[a learned potential, on a structure that the potential relaxed and DFT didn't] Ba₇H₁₂ (space group P6̄): V_MLIP (MLIP-relaxed geometry, not DFT-relaxed) = 18.90 A^3/atom, ΔE_f with both energy and relaxation from an ML potential instead of DFT = -0.512 eV per atom, ΔE_MLIP vs. competing phases (MLIP-relaxed, not DFT-relaxed) = 72 meV per atom
[a learned potential, on a structure that the potential relaxed and DFT didn't] W₇Li₂C₅N₄ (space group P6̄m2): V_MLIP (MLIP-relaxed geometry, not DFT-relaxed) = 9.93 A^3/atom, ΔE_f with both energy and relaxation from an ML potential instead of DFT = -0.357 eV per atom, ΔE_MLIP vs. competing phases (MLIP-relaxed, not DFT-relaxed) = 62 meV per atom
[a learned potential, on a structure that the potential relaxed and DFT didn't] AuK₂ (space group Fm3̄m): V_MLIP (MLIP-relaxed geometry, not DFT-relaxed) = 41.10 A^3/atom, ΔE_f with both energy and relaxation from an ML potential instead of DFT = -0.046 eV per atom, ΔE_MLIP vs. competing phases (MLIP-relaxed, not DFT-relaxed) = 60 meV per atom